DFT results

Compound  Symmetry  Functional  Result
Au1 Ga1 Sn1  No. 216  DFT (r2SCAN)  mean Bader basin volume (Au) 25.2 Å³; mean Bader basin volume (Ga) 18.2 Å³; mean Bader basin volume (Sn) 22.9 Å³
Mn4 Mo1 Zn1  No. 216  DFT (r2SCAN)  mean Bader basin volume (Mo) 16.6 Å³; mean Bader basin volume (Mn) 11.9 Å³; mean Bader basin volume (Zn) 12.9 Å³
Au1 Ca2 Zn7  No. 115  DFT (r2SCAN)  mean Bader basin volume (Ca) 14.5 Å³; mean Bader basin volume (Au) 26.2 Å³; mean Bader basin volume (Zn) 18.9 Å³
Fe1 Mn2 V1  No. 216  DFT (r2SCAN)  mean Bader basin volume (V) 12.1 Å³; mean Bader basin volume (Mn) 13.9 Å³; mean Bader basin volume (Fe) 15.0 Å³
Cl7 Hg2 K1 Rb2  No. 139  r2SCAN+rVV10  mean Bader basin volume (Rb) 29.5 Å³; mean Bader basin volume (K) 24.3 Å³; mean Bader basin volume (Hg) 18.8 Å³; mean Bader basin volume (Cl) 32.9 Å³
Mg2SbO2(AsO4)  Cmcm  DFT (r2SCAN)  mean Bader basin volume (Mg) 5.0 Å³; mean Bader basin volume (Sb) 20.0 Å³; mean Bader basin volume (As) 7.3 Å³; mean Bader basin volume (O) 15.4 Å³
RbNa3Tl2I6  C2/m  r2SCAN+rVV10  mean Bader basin volume (Rb) 29.0 Å³; mean Bader basin volume (Na) 10.5 Å³; mean Bader basin volume (Tl) 34.1 Å³; mean Bader basin volume (I) 54.9 Å³
Cu1 Pd1 Zr2  No. 123  DFT (r2SCAN)  mean Bader basin volume (Zr) 15.2 Å³; mean Bader basin volume (Pd) 23.0 Å³; mean Bader basin volume (Cu) 18.6 Å³
B8 Cu1 Ho2 O16  No. 55  r2SCAN+U  mean Bader basin volume (Ho) 12.7 Å³; mean Bader basin volume (Cu) 9.2 Å³; mean Bader basin volume (B) 1.4 Å³; mean Bader basin volume (O) 13.5 Å³
Zr2Pt9Au  P4/mmm  DFT (r2SCAN)  mean Bader basin volume (Zr) 11.3 Å³; mean Bader basin volume (Pt) 17.2 Å³; mean Bader basin volume (Au) 16.3 Å³
As3 Co6 Mg1 Sb1  No. 187  DFT (r2SCAN)  mean Bader basin volume (Mg) 5.9 Å³; mean Bader basin volume (Co) 12.2 Å³; mean Bader basin volume (Sb) 17.4 Å³; mean Bader basin volume (As) 18.4 Å³
C5 W1 Zr4  No. 166  DFT (r2SCAN)  mean Bader basin volume (Zr) 11.3 Å³; mean Bader basin volume (W) 12.3 Å³; mean Bader basin volume (C) 13.4 Å³
Cu1 Ni1 Rh2  No. 119  DFT (r2SCAN)  mean Bader basin volume (Ni) 10.6 Å³; mean Bader basin volume (Rh) 14.4 Å³; mean Bader basin volume (Cu) 10.3 Å³
Co1 Rh2 Ru1  No. 47  DFT (r2SCAN)  mean Bader basin volume (Co) 10.4 Å³; mean Bader basin volume (Ru) 13.6 Å³; mean Bader basin volume (Rh) 14.2 Å³
Al4 Ga1 Ni1  No. 141  DFT (r2SCAN)  mean Bader basin volume (Ni) 30.9 Å³; mean Bader basin volume (Ga) 30.6 Å³; mean Bader basin volume (Al) 9.2 Å³
Cu2 In1 Zr2  No. 65  DFT (r2SCAN)  mean Bader basin volume (Zr) 16.0 Å³; mean Bader basin volume (Cu) 16.6 Å³; mean Bader basin volume (In) 25.4 Å³